Cu3Cr8GeS16 in R3m | r²SCAN | EFG V_zz (Ge): -0.72 ×10²¹ V/m² | Ge quadrupolar asymmetry parameter η_Q: 0.00 | Ge quadrupolar coupling magnitude: 3.40 MHz | position of the highest-frequency peak in the germanium NQR spectrum: 0.566 MHz
LiMgPd2Al2 in P-3m1 | r²SCAN | EFG V_zz (Li): 0.06 ×10²¹ V/m² | Li quadrupolar asymmetry parameter η_Q: 0.00 | Li quadrupolar coupling magnitude: 0.061 MHz | position of the highest-frequency peak in the lithium NQR spectrum: 0.030 MHz | EFG V_zz (Mg): 1.70 ×10²¹ V/m² | Mg quadrupolar asymmetry parameter η_Q: 0.00
ZnIn6Bi in C2/m | r²SCAN | EFG V_zz (Zn): -1.30 ×10²¹ V/m² | Zn quadrupolar asymmetry parameter η_Q: 0.37 | Zn quadrupolar coupling magnitude: 3.82 MHz | position of the highest-frequency peak in the zinc NQR spectrum: 1.12 MHz | EFG V_zz (Bi): -14.7 ×10²¹ V/m² | Bi quadrupolar asymmetry parameter η_Q: 0.53
YCo3Si7 in R-3c | r²SCAN | EFG V_zz (Y): 4.15 ×10²¹ V/m² | Y quadrupolar asymmetry parameter η_Q: 0.00 | EFG V_zz (Co): -5.86 ×10²¹ V/m² | Co quadrupolar asymmetry parameter η_Q: 0.44 | Co quadrupolar coupling magnitude: 59.5 MHz | position of the highest-frequency peak in the cobalt NQR spectrum: 12.5 MHz
NaUNpS4 in Imma | r²SCAN+rVV10 | EFG V_zz (Na): -0.061 ×10²¹ V/m² | Na quadrupolar asymmetry parameter η_Q: 0.30 | Na quadrupolar coupling magnitude: 0.153 MHz | position of the highest-frequency peak in the sodium NQR spectrum: 0.078 MHz
Ag2CuTe2S6 in C2/m | r²SCAN | EFG V_zz (Ag): 5.55 ×10²¹ V/m² | Ag quadrupolar asymmetry parameter η_Q: 0.00 | EFG V_zz (Cu): 2.21 ×10²¹ V/m² | Cu quadrupolar asymmetry parameter η_Q: 0.76 | Cu quadrupolar coupling magnitude: 11.8 MHz | position of the highest-frequency peak in the copper NQR spectrum: 6.43 MHz
LiIn2CrCl6 in Fm-3m | r²SCAN+U | EFG V_zz (Li): 0.00 ×10²¹ V/m² | EFG V_zz (In): 0.00 ×10²¹ V/m² | EFG V_zz (Cr): 0.00 ×10²¹ V/m² | EFG V_zz (Cl): 11.7 ×10²¹ V/m² | Cl quadrupolar asymmetry parameter η_Q: 0.00 | Cl quadrupolar coupling magnitude: 23.1 MHz
CrAm2TaO6 in C2/m | r²SCAN+U | EFG V_zz (Cr): -0.14 ×10²¹ V/m² | Cr quadrupolar asymmetry parameter η_Q: 0.32 | Cr quadrupolar coupling magnitude: 0.516 MHz | position of the highest-frequency peak in the chromium NQR spectrum: 0.262 MHz | EFG V_zz (Ta): 2.91 ×10²¹ V/m² | Ta quadrupolar asymmetry parameter η_Q: 0.76
HfV4B2 in Cmmm | r²SCAN | EFG V_zz (Hf): -9.33 ×10²¹ V/m² | Hf quadrupolar asymmetry parameter η_Q: 0.04 | Hf quadrupolar coupling magnitude: 760 MHz | position of the highest-frequency peak in the hafnium NQR spectrum: 163 MHz | EFG V_zz (B): -0.54 ×10²¹ V/m² | B quadrupolar asymmetry parameter η_Q: 0.04
PrRh4B4 in P42/nmc | r²SCAN | EFG V_zz (Rh): -2.89 ×10²¹ V/m² | Rh quadrupolar asymmetry parameter η_Q: 0.71 | EFG V_zz (B): -0.40 ×10²¹ V/m² | B quadrupolar asymmetry parameter η_Q: 0.43 | B quadrupolar coupling magnitude: 0.392 MHz | position of the highest-frequency peak in the boron NQR spectrum: 0.202 MHz
K4InBr4Cl in I4/m | r²SCAN+rVV10 | EFG V_zz (K): 0.126 ×10²¹ V/m² | K quadrupolar asymmetry parameter η_Q: 0.12 | K quadrupolar coupling magnitude: 0.184 MHz | position of the highest-frequency peak in the potassium NQR spectrum: 0.092 MHz | EFG V_zz (In): 1.94 ×10²¹ V/m² | In quadrupolar asymmetry parameter η_Q: 0.00
PdSbO4 in P2/c | r²SCAN | EFG V_zz (Sb): -2.90 ×10²¹ V/m² | Sb quadrupolar asymmetry parameter η_Q: 0.63 | Sb quadrupolar coupling magnitude: 38.1 MHz | position of the highest-frequency peak in the antimony NQR spectrum: 10.7 MHz
YMg4Au2 in P42/mnm | r²SCAN | EFG V_zz (Y): 6.64 ×10²¹ V/m² | Y quadrupolar asymmetry parameter η_Q: 0.05 | EFG V_zz (Mg): -1.06 ×10²¹ V/m² | Mg quadrupolar asymmetry parameter η_Q: 0.86 | Mg quadrupolar coupling magnitude: 5.11 MHz | position of the highest-frequency peak in the magnesium NQR spectrum: 1.38 MHz
La2Zn7Ge in P-4m2 | r²SCAN | EFG V_zz (La): -5.93 ×10²¹ V/m² | La quadrupolar asymmetry parameter η_Q: 0.93 | La quadrupolar coupling magnitude: 29.5 MHz | position of the highest-frequency peak in the lanthanum NQR spectrum: 5.73 MHz | EFG V_zz (Ge): -8.16 ×10²¹ V/m² | Ge quadrupolar asymmetry parameter η_Q: 0.00
SrY2Se4 in Pnma | r²SCAN+rVV10 | EFG V_zz (Sr): 0.42 ×10²¹ V/m² | Sr quadrupolar asymmetry parameter η_Q: 0.54 | Sr quadrupolar coupling magnitude: 3.11 MHz | position of the highest-frequency peak in the strontium NQR spectrum: 0.506 MHz
Ca6N3H2Br in P-3m1 | r²SCAN | EFG V_zz (H): 0.014 ×10²¹ V/m² | H quadrupolar asymmetry parameter η_Q: 0.00 | H quadrupolar coupling magnitude: 0.0010 MHz | position of the highest-frequency peak in the hydrogen NQR spectrum: 0.0007 MHz | EFG V_zz (Br): 12.1 ×10²¹ V/m² | Br quadrupolar asymmetry parameter η_Q: 0.00
Sc3Np(BO3)4 in R3 | r²SCAN+U | EFG V_zz (Sc): -1.72 ×10²¹ V/m² | Sc quadrupolar asymmetry parameter η_Q: 0.16 | Sc quadrupolar coupling magnitude: 9.16 MHz | position of the highest-frequency peak in the scandium NQR spectrum: 1.96 MHz
KZn4P3 in R-3m | r²SCAN | EFG V_zz (K): -2.19 ×10²¹ V/m² | K quadrupolar asymmetry parameter η_Q: 0.00 | K quadrupolar coupling magnitude: 3.19 MHz | position of the highest-frequency peak in the potassium NQR spectrum: 1.59 MHz
La2Pt6Sb in C2/m | r²SCAN | EFG V_zz (La): 3.56 ×10²¹ V/m² | La quadrupolar asymmetry parameter η_Q: 0.45 | La quadrupolar coupling magnitude: 17.7 MHz | position of the highest-frequency peak in the lanthanum NQR spectrum: 3.72 MHz | EFG V_zz (Sb): 3.48 ×10²¹ V/m² | Sb quadrupolar asymmetry parameter η_Q: 0.61
RbCaMnI5 in C2/c | r²SCAN+U+rVV10 | EFG V_zz (Rb): 3.53 ×10²¹ V/m² | Rb quadrupolar asymmetry parameter η_Q: 0.02 | Rb quadrupolar coupling magnitude: 11.4 MHz | position of the highest-frequency peak in the rubidium NQR spectrum: 5.70 MHz | EFG V_zz (Ca): -2.17 ×10²¹ V/m² | Ca quadrupolar asymmetry parameter η_Q: 0.25
Sc5GeO5 in C2/m | r²SCAN | EFG V_zz (Ge): 1.62 ×10²¹ V/m² | Ge quadrupolar asymmetry parameter η_Q: 0.88 | Ge quadrupolar coupling magnitude: 7.70 MHz | position of the highest-frequency peak in the germanium NQR spectrum: 1.20 MHz
MnSnO4 in I41md | r²SCAN+U | EFG V_zz (Mn): 2.15 ×10²¹ V/m² | Mn quadrupolar asymmetry parameter η_Q: 0.49 | Mn quadrupolar coupling magnitude: 17.2 MHz | position of the highest-frequency peak in the manganese NQR spectrum: 4.94 MHz | EFG V_zz (Sn): 8.65 ×10²¹ V/m² | Sn quadrupolar asymmetry parameter η_Q: 0.14
cadmium diphosphide (CdP2) in I4122 | r²SCAN | EFG V_zz (Cd): 10.6 ×10²¹ V/m² | Cd quadrupolar asymmetry parameter η_Q: 0.29 | EFG V_zz (P): 6.57 ×10²¹ V/m² | P quadrupolar asymmetry parameter η_Q: 0.69
Ca2SnBiN in P4/mmm | r²SCAN | EFG V_zz (Bi): -52.6 ×10²¹ V/m² | Bi quadrupolar asymmetry parameter η_Q: 0.00 | Bi quadrupolar coupling magnitude: 537 MHz | position of the highest-frequency peak in the bismuth NQR spectrum: 89.5 MHz | EFG V_zz (N): 6.78 ×10²¹ V/m² | N quadrupolar asymmetry parameter η_Q: 0.00
Ti4V2Ga3 in C2/m | r²SCAN | EFG V_zz (V): 0.91 ×10²¹ V/m² | V quadrupolar asymmetry parameter η_Q: 0.92 | V quadrupolar coupling magnitude: 1.14 MHz | position of the highest-frequency peak in the vanadium NQR spectrum: 0.222 MHz
Y2Fe5B4 in Fmmm | r²SCAN | EFG V_zz (Y): -8.37 ×10²¹ V/m² | Y quadrupolar asymmetry parameter η_Q: 0.55 | EFG V_zz (B): 0.81 ×10²¹ V/m² | B quadrupolar asymmetry parameter η_Q: 0.35 | B quadrupolar coupling magnitude: 0.797 MHz | position of the highest-frequency peak in the boron NQR spectrum: 0.407 MHz
Hf3Ir5B2 in P4/mbm | r²SCAN | EFG V_zz (B): -0.44 ×10²¹ V/m² | B quadrupolar coupling magnitude: 0.429 MHz | position of the highest-frequency peak in the boron NQR spectrum: 0.215 MHz
NaBeAsO4 in I-4 | r²SCAN | EFG V_zz (Na): 1.19 ×10²¹ V/m² | Na quadrupolar asymmetry parameter η_Q: 0.00 | Na quadrupolar coupling magnitude: 2.99 MHz | position of the highest-frequency peak in the sodium NQR spectrum: 1.49 MHz | EFG V_zz (Be): 0.078 ×10²¹ V/m² | Be quadrupolar asymmetry parameter η_Q: 0.00
Cs2BeTiTe4 in Fddd | r²SCAN+rVV10 | EFG V_zz (Te): 14.8 ×10²¹ V/m² | Te quadrupolar asymmetry parameter η_Q: 0.11
Cs2CrNp2S6 in C2/m | r²SCAN+rVV10 | EFG V_zz (Cs): -14.9 ×10²¹ V/m² | Cs quadrupolar asymmetry parameter η_Q: 0.11 | Cs quadrupolar coupling magnitude: 1.23 MHz | position of the highest-frequency peak in the cesium NQR spectrum: 0.264 MHz
YRhCuAu in Pmmm | r²SCAN | EFG V_zz (Y): -2.37 ×10²¹ V/m² | Y quadrupolar asymmetry parameter η_Q: 0.37 | EFG V_zz (Rh): -8.95 ×10²¹ V/m² | Rh quadrupolar asymmetry parameter η_Q: 0.59 | EFG V_zz (Cu): -3.05 ×10²¹ V/m² | Cu quadrupolar asymmetry parameter η_Q: 0.12
Ce3Ag4Ge4 in Immm | r²SCAN | EFG V_zz (Ag): -3.25 ×10²¹ V/m² | Ag quadrupolar asymmetry parameter η_Q: 0.50